Ta2NbIr in Ama2 was studied in r2SCAN, where its DOS at the Fermi level (SOC included) equals 0.37 per eV per atom and its cohesion energy calculated with SO coupling equals 7.49 eV atom⁻¹.